Computed values

Compound	Symmetry	Functional	Real part of the dielectric function at 633 nm	Imaginary part of the dielectric function at 633 nm
titanium niobium germanide TiNb2Ge2	P4/mbm, #127	DFT-r2SCAN	-0.33	20
Nb5Si2Sb	I4/mcm, #140	DFT-r2SCAN	1.3	18
YNiRh2Ga4 intermetallic	R-3m, #166	DFT-r2SCAN	-3.9	15
hafnium platinum germanide Hf4PtGe	P4/mcc, #124	DFT-r2SCAN	2.0	19
europium palladium aluminum silicide EuPdAl4Si2	P4/mmm, #123	DFT-r2SCAN	7.3	22
La3Pd4Al4	Immm	DFT-r2SCAN	-2.8	17
Ag3Au8Al2 intermetallic	P2/m, #10	DFT-r2SCAN	-18	10
Ba2ZnBi5 intermetallic	I4mm, #107	r²SCAN+rVV10	-12	12
La8Si5Bi	I-4	DFT-r2SCAN	5.8	14
dysprosium manganese silicide DyMn2Si2	I4/mmm, #139	DFT-r2SCAN	3.1	17
Zr6CuSn2 intermetallic	P-62m, #189	DFT-r2SCAN	1.0	19
nickel rhodium selenide Ni2RhSe2	P-1, #2	DFT-r2SCAN	-7.0	22
Pd2AuBi2	P4/mbm	DFT-r2SCAN	-4.1	24
Ir2Sr2Si2B	C2/m, #12	DFT-r2SCAN	5.2	10
MgMnNi4 intermetallic	F-43m, #216	DFT-r2SCAN	-9.6	17
V2ZnC	P63/mmc	DFT-r2SCAN	3.3	20
calcium palladium antimonide CaPdSb	Pnma, #62	DFT-r2SCAN	6.1	5.3
LaRhPt	P-6m2	DFT-r2SCAN	6.1	34
BiLa6Se3S2	C2/m, #12	r²SCAN+rVV10	1.8	3.1
Mg3Pd2Zn7	R-3m	DFT-r2SCAN	-18	18
technetium phosphide Tc2P3	C2/m, #12	DFT-r2SCAN	16	12
MgZrPt4Zn2 intermetallic	P4/mmm, #123	DFT-r2SCAN	-1.7	17
Hf4C3N	Pm-3m	DFT-r2SCAN	3.7	8.8
Mg2Pd3In2 intermetallic	R-3m, #166	DFT-r2SCAN	-13	9.9
Pt9In2Sb	P4/mmm	DFT-r2SCAN	5.3	45
Y4ZrSb5	I4/m	r²SCAN+rVV10	9.3	13
ordered Ba0.5Sr0.5Mg5	Pmmm, #47	DFT-r2SCAN	-18	16
iron aluminum silicide Fe4Al3Si	P4/mmm, #123	DFT-r2SCAN	2.6	17
V3W2 intermetallic	C2/m, #12	DFT-r2SCAN	-0.10	25
manganese iridium silicide MnIrSi	P-62m, #189	DFT-r2SCAN	5.2	15
Mn6GeSi	P4/mmm	DFT-r2SCAN	5.8	23
LaRuIr2Al4 intermetallic	R-3m, #166	DFT-r2SCAN	-0.28	13